Calculated properties

amorphous Al<sub>2</sub>O<sub>3</sub>-Li<sub>2</sub>O (molar ratio 80:20) by r²SCAN+rVV10 (remark: a learned potential made the glass) -> electronic contribution to the dielectric constant 2.72, total static dielectric constant 8.43
amorphous HfO<sub>2</sub>-TiO<sub>2</sub> (molar ratio 61:39) by r²SCAN+rVV10 (remark: a learned potential made the glass) -> electronic contribution to the dielectric constant 4.84, total static dielectric constant 24.4